CoIn₄ [I4/mmm, tetragonal] | MACE-MPA-0 (machine-learned potential) | conventional cell volume (Z = 2) 235.3 Å³
Pt5SnSi [P4/mmm] | r2SCAN+SOC | unit cell volume (7 atoms) 111.2 Å³
Sr₃Zn₂Al₄ [C2/m, monoclinic] | r2SCAN | volume of the unit cell 464.4 Å³ | number of formula units Z 2
ScTa3Zr2 [P-62m] | r2SCAN | unit cell volume 122.8 Å³ | number of atoms in the cell 6